Computed values

| formula | space group | functional | result |
|---|---|---|---|
| CaAgBi | P63/mmc | rMS-RPBEl | unit cell volume (Z = 2) 168.4 Å³ |
| CaCd2Sb2 | P-3m1 | r²SCAN+rVV10 | cell volume 142.1 Å³; number of formula units Z 1; volume per atom 28.41 Å³ |
| ordered PbCdS1.5Te0.5 | R3m | r²SCAN | unit cell volume (hexagonal axes) 764.1 Å³; number of atoms in the cell 24 |
| Li4WO5 | P-1 | r²SCANh | conventional cell volume 175.6 Å³; number of formula units Z 2 |
| HgZnSe2 | P2 | GGA-PBEsol | volume of the unit cell 271.8 Å³; number of formula units Z 3 |
| alpha-FeP4 | - | vdW-DF3-opt2 | unit cell volume (30 atoms) 431.4 Å³; volume per atom 14.38 Å³ |
| AlW3 | Immm | PET-OMAD-S (machine-learned potential) | unit-cell volume (8 atoms) 122.9 Å³; volume per atom 15.36 Å³ |
| NaCa4(BO3)3 | Pm | r²SCAN | unit cell volume (68 atoms) 774.5 Å³; volume per atom 11.39 Å³ |
| YScPdCu | Amm2 | PET-OMat-S (machine-learned potential) | unit cell volume (Z = 2) 162.4 Å³ |
| CdSn3Se4 | P4/mmm | PET-OMat-S (machine-learned potential) | cell volume V (Z = 1) 214.6 Å³ |
| rock-salt ZrS | Fm-3m | DFT-LDA | cell volume (8 atoms) 135.2 Å³ |
| B2NAs | P-6m2 | rVV10 | conventional cell volume (Z = 1) 55.84 Å³; volume per atom 13.96 Å³ |
| RbKPdBr2Cl2 | P2/m | r²SCAN | volume of the conventional unit cell 231.1 Å³; number of atoms in the cell 7 |
| Ag4Au4Ga2Sb | C2/m | r²SCAN | cell volume V (22 atoms) 399.6 Å³ |
| YWN3 | Cmcm | GGA-PBEsol | cell volume V (Z = 4) 267.0 Å³ |
| AlCrRh4Ga2 | P4/mmm | GGA-PBEsol | conventional cell volume 106.4 Å³; number of formula units Z 1; volume per atom 13.30 Å³ |
| L12 ZnPt3 | Pm-3m | optB88-vdW | volume of the conventional unit cell (Z = 1) 61.20 Å³ |
| GaY3N4 | P-43m | r²SCAN | unit cell volume (8 atoms) 131.0 Å³ |
| TiNbIr3Zn | P4/nmm | r²SCAN | unit cell volume (Z = 2) 176.3 Å³ |
| Ca5Ga2HI | I4/mcm | GGA-PBEsol | volume of the unit cell 925.6 Å³; number of atoms in the cell 36 |
| GaPSe2S2 | P222 | r²SCAN+rVV10 | unit cell volume (Z = 2) 321.1 Å³; volume per atom 26.76 Å³ |
| ordered In0.125Al0.875N | Cm | MACE-MPA-0 (machine-learned potential) | unit cell volume (32 atoms) 360.2 Å³ |
| Ba2GaO3Cl | P4/nmm | MACE-MPA-0 (machine-learned potential) | volume of the conventional unit cell (14 atoms) 259.7 Å³ |
| Ti4VN | Cmc21 | r²SCAN | unit cell volume (24 atoms) 350.9 Å³; volume per atom 14.62 Å³ |